Simulation summary

Formula; Space group; Theory; ΔE to next VB (same spin) [eV]
PaFeRbO4; Imma, no. 74; r2SCAN+U; 0.00
V2FeO6; P4_2nm, no. 102; r2SCAN+U; 0.00
GdKPo2; R-3m, no. 166; r2SCAN+rVV10; 0.01
PtNa6F12; P-1, no. 2; r²SCAN; 0.00